DFT results

chalcopyrite CuGaS2 (space group I-42d) by revTPSS -> elastic tensor component C<sub>33</sub> 109 GPa, elastic tensor component C<sub>44</sub> 45.9 GPa, elastic tensor component C<sub>66</sub> 47.0 GPa
AgIr(SO4)2 (space group C2/m), electrons by r2SCAN+SOC -> thermoelectric power (TEP) at 900 K with doping of 1e+18 per cubic centimetre -808 uV/K, thermoelectric power (TEP) at 900 K with doping of 1e+19 per cubic centimetre -610 uV/K, thermoelectric power (TEP) at 900 K with doping of 1e+20 per cubic centimetre -411 uV/K, thermoelectric power (TEP) at 900 K with doping of 1e+21 per cubic centimetre -209 uV/K
Ni<sub>3</sub>Pt<sub>4</sub>Sb (space group I4/mmm, no. 139) by r2SCAN meta-GGA -> resistivity–mean free path product along the worst axis 13.5 ×10⁻¹⁶ Ω m², transport spin polarization 77 %
TaAs (space group I41md), Ta 4f core level, reference: tantalum, in space group 229 by r2SCAN meta-GGA -> core-level binding energy referenced to the Fermi level 23.17 eV, BE shift 1.57 eV, initial-state component of the XPS chemical shift 1.55 eV, core-level shift due to final-state effects 0.02 eV
SmRu<sub>2</sub>P<sub>2</sub> (space group I4/mmm, no. 139) by r2SCAN meta-GGA -> formation energy per atom -1.14 eV/atom
TlMnCrSe<sub>3</sub> (space group P2<sub>1</sub>/m, no. 11) by r2SCAN meta-GGA -> magnetic moment per atom 0.00 Bohr magnetons per atom
Li<sub>4</sub>CuH<sub>5</sub> (space group R-3m, no. 166) by r2SCAN shifted to the HSE06 gap -> RI at 589 nm (polarization ⊥ c) 3.48, refractive index n<sub>c</sub> at 589 nm 2.94
amorphous Sn71Ga16Mg13 oxide by r2SCAN+rVV10 (remark: a learned potential made the glass) -> volumetric mass density 6.08 g/cm³